Calculated properties

TiAu₆Al in C2/m | DFT-r2SCAN | ωp 2.90 eV | root-mean-square Fermi velocity 4.21 ×10⁵ m/s | λ × ρ0 27.2 ×10⁻¹⁶ Ω m² | minimum unscreened plasma frequency 2.33 eV | maximum plasma frequency 3.25 eV | electrical resistivity times electron mean free path (ρ·λ) for transport along the best axis 21.0 ×10⁻¹⁶ Ω m²
Ca₃Ag₂Au in P4/mmm | DFT-r2SCAN | ωp 6.04 eV | root-mean-square Fermi velocity 6.74 ×10⁵ m/s | λ × ρ0 10.3 ×10⁻¹⁶ Ω m² | minimum unscreened plasma frequency 5.95 eV | maximum plasma frequency 6.21 eV | electrical resistivity times electron mean free path (ρ·λ) for transport along the best axis 10.3 ×10⁻¹⁶ Ω m²
Co₂TaTe₆ in C2/m | r2SCAN+rVV10 | ωp 1.58 eV | root-mean-square Fermi velocity 3.34 ×10⁵ m/s | λ × ρ0 69.7 ×10⁻¹⁶ Ω m² | minimum unscreened plasma frequency 1.01 eV | maximum plasma frequency 2.16 eV | electrical resistivity times electron mean free path (ρ·λ) for transport along the best axis 39.0 ×10⁻¹⁶ Ω m²
Y5PtAu4 in P4/mmm | DFT-r2SCAN | ωp 5.07 eV | root-mean-square Fermi velocity 6.32 ×10⁵ m/s | λ × ρ0 12.8 ×10⁻¹⁶ Ω m² | minimum unscreened plasma frequency 4.45 eV | maximum plasma frequency 5.35 eV | electrical resistivity times electron mean free path (ρ·λ) for transport along the best axis 11.4 ×10⁻¹⁶ Ω m²
Y₂Co₄GaGe₃ in P4̄m2 | DFT-r2SCAN | ωp 2.33 eV | root-mean-square Fermi velocity 2.13 ×10⁵ m/s | λ × ρ0 21.1 ×10⁻¹⁶ Ω m² | minimum unscreened plasma frequency 1.85 eV | maximum plasma frequency 2.54 eV | electrical resistivity times electron mean free path (ρ·λ) for transport along the best axis 18.6 ×10⁻¹⁶ Ω m²
Cu₈Al₂Si in C2/m | DFT-r2SCAN | ωp 7.05 eV | root-mean-square Fermi velocity 9.64 ×10⁵ m/s | λ × ρ0 9.94 ×10⁻¹⁶ Ω m² | minimum unscreened plasma frequency 6.70 eV | maximum plasma frequency 7.23 eV | electrical resistivity times electron mean free path (ρ·λ) for transport along the best axis 9.44 ×10⁻¹⁶ Ω m²
Fe₂NiPt₅ in Pbam | DFT-r2SCAN | ωp 4.91 eV | root-mean-square Fermi velocity 4.68 ×10⁵ m/s | λ × ρ0 11.6 ×10⁻¹⁶ Ω m² | minimum unscreened plasma frequency 4.85 eV | maximum plasma frequency 5.04 eV | electrical resistivity times electron mean free path (ρ·λ) for transport along the best axis 11.3 ×10⁻¹⁶ Ω m²
Ta₄MoRh in P4/mmm | DFT-r2SCAN | ωp 5.03 eV | root-mean-square Fermi velocity 5.39 ×10⁵ m/s | λ × ρ0 12.2 ×10⁻¹⁶ Ω m² | minimum unscreened plasma frequency 3.79 eV | maximum plasma frequency 5.55 eV | electrical resistivity times electron mean free path (ρ·λ) for transport along the best axis 9.94 ×10⁻¹⁶ Ω m²
PrNiGe in Pnma | DFT-r2SCAN | ωp 2.79 eV | root-mean-square Fermi velocity 2.48 ×10⁵ m/s | λ × ρ0 17.3 ×10⁻¹⁶ Ω m² | minimum unscreened plasma frequency 2.50 eV | maximum plasma frequency 3.21 eV | electrical resistivity times electron mean free path (ρ·λ) for transport along the best axis 12.4 ×10⁻¹⁶ Ω m²
Ca₃Au₈Bi in P3m1 | DFT-r2SCAN | ωp 3.41 eV | root-mean-square Fermi velocity 5.52 ×10⁵ m/s | λ × ρ0 24.7 ×10⁻¹⁶ Ω m² | minimum unscreened plasma frequency 3.16 eV | maximum plasma frequency 3.53 eV | electrical resistivity times electron mean free path (ρ·λ) for transport along the best axis 22.6 ×10⁻¹⁶ Ω m²
Co₃GaN in Pm3̄m | DFT-r2SCAN | ωp 3.06 eV | root-mean-square Fermi velocity 3.33 ×10⁵ m/s | λ × ρ0 18.7 ×10⁻¹⁶ Ω m² | degree of spin polarization of the current 12 %
MgPt₂Zn₆ in C2/m | DFT-r2SCAN | ωp 6.31 eV | root-mean-square Fermi velocity 9.98 ×10⁵ m/s | λ × ρ0 12.8 ×10⁻¹⁶ Ω m² | minimum unscreened plasma frequency 5.63 eV | maximum plasma frequency 6.99 eV | electrical resistivity times electron mean free path (ρ·λ) for transport along the best axis 11.0 ×10⁻¹⁶ Ω m²
AgAu₃Ga in P2₁/m | DFT-r2SCAN | ωp 6.93 eV | root-mean-square Fermi velocity 10.3 ×10⁵ m/s | λ × ρ0 11.1 ×10⁻¹⁶ Ω m² | minimum unscreened plasma frequency 6.50 eV | maximum plasma frequency 7.47 eV | electrical resistivity times electron mean free path (ρ·λ) for transport along the best axis 9.28 ×10⁻¹⁶ Ω m²
Sr₈Mn₂FeN₈ in C2/m | DFT-r2SCAN | ωp 0.99 eV | root-mean-square Fermi velocity 1.79 ×10⁵ m/s | λ × ρ0 94.9 ×10⁻¹⁶ Ω m² | minimum unscreened plasma frequency 0.09 eV | maximum plasma frequency 1.69 eV | electrical resistivity times electron mean free path (ρ·λ) for transport along the best axis 33.5 ×10⁻¹⁶ Ω m²
Ti₅Ga₂Al in I4/mmm | DFT-r2SCAN | ωp 3.09 eV | root-mean-square Fermi velocity 2.30 ×10⁵ m/s | λ × ρ0 13.0 ×10⁻¹⁶ Ω m² | minimum unscreened plasma frequency 2.07 eV | maximum plasma frequency 3.50 eV | electrical resistivity times electron mean free path (ρ·λ) for transport along the best axis 10.5 ×10⁻¹⁶ Ω m²
Ti₄SiN₂ in Cmcm | DFT-r2SCAN | ωp 3.03 eV | root-mean-square Fermi velocity 2.90 ×10⁵ m/s | λ × ρ0 16.5 ×10⁻¹⁶ Ω m² | minimum unscreened plasma frequency 2.04 eV | maximum plasma frequency 3.87 eV | electrical resistivity times electron mean free path (ρ·λ) for transport along the best axis 10.3 ×10⁻¹⁶ Ω m²
Pd3Au2Zn in Cmmm | DFT-r2SCAN | ωp 5.48 eV | root-mean-square Fermi velocity 9.75 ×10⁵ m/s | λ × ρ0 16.3 ×10⁻¹⁶ Ω m² | minimum unscreened plasma frequency 5.01 eV | maximum plasma frequency 5.95 eV | electrical resistivity times electron mean free path (ρ·λ) for transport along the best axis 13.3 ×10⁻¹⁶ Ω m²
Sc₃SiN in Pm3̄m | DFT-r2SCAN | ωp 4.09 eV | root-mean-square Fermi velocity 4.40 ×10⁵ m/s | λ × ρ0 13.0 ×10⁻¹⁶ Ω m²
YbAuSb in P63mc | DFT-r2SCAN | ωp 1.28 eV | root-mean-square Fermi velocity 3.24 ×10⁵ m/s | λ × ρ0 105 ×10⁻¹⁶ Ω m² | minimum unscreened plasma frequency 0.90 eV | maximum plasma frequency 1.44 eV | electrical resistivity times electron mean free path (ρ·λ) for transport along the best axis 86.4 ×10⁻¹⁶ Ω m²
Sc₄Mg₃Al in R3̄m | DFT-r2SCAN | ωp 3.03 eV | root-mean-square Fermi velocity 2.92 ×10⁵ m/s | λ × ρ0 16.7 ×10⁻¹⁶ Ω m² | minimum unscreened plasma frequency 2.88 eV | maximum plasma frequency 3.10 eV | electrical resistivity times electron mean free path (ρ·λ) for transport along the best axis 15.7 ×10⁻¹⁶ Ω m²
La₂ScZnO in P4/mmm | DFT-r2SCAN | ωp 3.29 eV | root-mean-square Fermi velocity 3.41 ×10⁵ m/s | λ × ρ0 16.7 ×10⁻¹⁶ Ω m² | minimum unscreened plasma frequency 3.11 eV | maximum plasma frequency 3.38 eV | electrical resistivity times electron mean free path (ρ·λ) for transport along the best axis 15.4 ×10⁻¹⁶ Ω m²
Ti₂MnRh₉ in P4/mmm | DFT-r2SCAN | ωp 3.87 eV | root-mean-square Fermi velocity 2.98 ×10⁵ m/s | λ × ρ0 11.4 ×10⁻¹⁶ Ω m² | minimum unscreened plasma frequency 3.84 eV | maximum plasma frequency 3.89 eV | electrical resistivity times electron mean free path (ρ·λ) for transport along the best axis 11.3 ×10⁻¹⁶ Ω m²
Hf3Pt2Al4 in C2/m | DFT-r2SCAN | ωp 3.13 eV | root-mean-square Fermi velocity 3.66 ×10⁵ m/s | λ × ρ0 19.7 ×10⁻¹⁶ Ω m² | minimum unscreened plasma frequency 2.73 eV | maximum plasma frequency 3.60 eV | electrical resistivity times electron mean free path (ρ·λ) for transport along the best axis 15.0 ×10⁻¹⁶ Ω m²
Ta₄MnGe in P4/mcc | DFT-r2SCAN | ωp 1.72 eV | root-mean-square Fermi velocity 1.66 ×10⁵ m/s | λ × ρ0 30.8 ×10⁻¹⁶ Ω m² | minimum unscreened plasma frequency 1.70 eV | maximum plasma frequency 1.75 eV | electrical resistivity times electron mean free path (ρ·λ) for transport along the best axis 29.9 ×10⁻¹⁶ Ω m²
Sc₂MnZnC in P4/mmm | DFT-r2SCAN | ωp 3.45 eV | root-mean-square Fermi velocity 3.74 ×10⁵ m/s | λ × ρ0 17.3 ×10⁻¹⁶ Ω m² | minimum unscreened plasma frequency 3.33 eV | maximum plasma frequency 3.69 eV | electrical resistivity times electron mean free path (ρ·λ) for transport along the best axis 13.9 ×10⁻¹⁶ Ω m²
Ba5Zn4Ga in P4/mmm | DFT-r2SCAN | ωp 4.04 eV | root-mean-square Fermi velocity 5.74 ×10⁵ m/s | λ × ρ0 17.9 ×10⁻¹⁶ Ω m² | minimum unscreened plasma frequency 3.46 eV | maximum plasma frequency 4.29 eV | electrical resistivity times electron mean free path (ρ·λ) for transport along the best axis 15.3 ×10⁻¹⁶ Ω m²
K₃Cr₂VTe₆ in C2/m | r2SCAN+rVV10 | ωp 0.84 eV | root-mean-square Fermi velocity 1.86 ×10⁵ m/s | λ × ρ0 156 ×10⁻¹⁶ Ω m² | minimum unscreened plasma frequency 0.18 eV | maximum plasma frequency 1.26 eV | electrical resistivity times electron mean free path (ρ·λ) for transport along the best axis 71.0 ×10⁻¹⁶ Ω m²
DyCoC₂ in Amm2 | DFT-r2SCAN | ωp 2.15 eV | root-mean-square Fermi velocity 2.51 ×10⁵ m/s | λ × ρ0 28.6 ×10⁻¹⁶ Ω m² | minimum unscreened plasma frequency 2.03 eV | maximum plasma frequency 2.36 eV | electrical resistivity times electron mean free path (ρ·λ) for transport along the best axis 22.2 ×10⁻¹⁶ Ω m²
Hf₃Pt₁₂Al in P4/mmm | DFT-r2SCAN | ωp 2.51 eV | root-mean-square Fermi velocity 3.67 ×10⁵ m/s | λ × ρ0 32.2 ×10⁻¹⁶ Ω m² | minimum unscreened plasma frequency 2.18 eV | maximum plasma frequency 2.66 eV | electrical resistivity times electron mean free path (ρ·λ) for transport along the best axis 29.4 ×10⁻¹⁶ Ω m²
Ti₅O in C2/c | DFT-r2SCAN | ωp 2.02 eV | root-mean-square Fermi velocity 1.91 ×10⁵ m/s | λ × ρ0 24.8 ×10⁻¹⁶ Ω m² | minimum unscreened plasma frequency 1.58 eV | maximum plasma frequency 2.56 eV | electrical resistivity times electron mean free path (ρ·λ) for transport along the best axis 16.5 ×10⁻¹⁶ Ω m²
PtAu₈ in I4/mmm | DFT-r2SCAN | ωp 6.84 eV | root-mean-square Fermi velocity 11.0 ×10⁵ m/s | λ × ρ0 12.2 ×10⁻¹⁶ Ω m² | minimum unscreened plasma frequency 6.25 eV | maximum plasma frequency 7.12 eV | electrical resistivity times electron mean free path (ρ·λ) for transport along the best axis 11.4 ×10⁻¹⁶ Ω m²
V₃Mn₄Ge in Pmmm | DFT-r2SCAN | ωp 3.28 eV | root-mean-square Fermi velocity 4.31 ×10⁵ m/s | λ × ρ0 21.4 ×10⁻¹⁶ Ω m² | minimum unscreened plasma frequency 2.74 eV | maximum plasma frequency 4.07 eV | electrical resistivity times electron mean free path (ρ·λ) for transport along the best axis 15.8 ×10⁻¹⁶ Ω m²